{"compound": "hexagonal Hf₃ZrBe₂Ge₂Te₂", "space_group": "P-6m2, hexagonal", "method": "r2SCAN+rVV10", "magnetic moment per atom [μB/atom]": 0.00}
{"compound": "monoclinic Ni₂IrSe₆", "space_group": "C2/m, monoclinic", "method": "r2SCAN+rVV10", "magnetic moment per atom [μB/atom]": 0.00}
{"compound": "trigonal Mo₂SiSe₂S₄", "space_group": "P3m1, trigonal", "method": "optB86b-vdW", "magnetic moment per atom [μB/atom]": 0.00}
{"compound": "monoclinic Ca₂MgRuO₆", "space_group": "P2₁/c, monoclinic", "method": "DFT (r2SCAN)", "magnetic moment per atom [μB/atom]": 0.20}
{"compound": "Mn2Zr2CGe2", "space_group": "I4/mmm", "system": "(100) surface, 9.5 Å film", "method": "hybrid DFT (HSE06)", "magnetic moment per atom [μB/atom]": 1.05}
{"compound": "rhombohedral MnIn₂SnO₆", "space_group": "R-3, rhombohedral", "method": "r2SCAN+U", "magnetic moment per atom [μB/atom]": 0.00}
{"compound": "tetragonal VMnFeMg", "space_group": "P4/nmm, tetragonal", "method": "DFT (LDA)", "remark": "doubtful", "magnetic moment per atom [μB/atom]": 0.72}
{"compound": "triclinic CuFeBr₂I₂", "space_group": "P1, triclinic", "system": "(010) biaxial strain, ε = +2%", "method": "DFT (r2SCAN)", "magnetic moment per atom [μB/atom]": 0.00}
{"compound": "V2RhIr", "space_group": "Amm2", "method": "DFT (r2SCAN)", "magnetic moment per atom [μB/atom]": 0.00}
{"compound": "Sr3Mn2PuO9", "space_group": "P-3m1", "method": "r2SCAN+U", "magnetic moment per atom [μB/atom]": 0.00}
{"compound": "Fe2NiPt5", "space_group": "Pbam", "method": "DFT (r2SCAN)", "magnetic moment per atom [μB/atom]": 1.25}
{"compound": "rhombohedral Mn₂Se₃", "space_group": "R-3c, rhombohedral", "method": "BEEF-vdW", "magnetic moment per atom [μB/atom]": 0.00}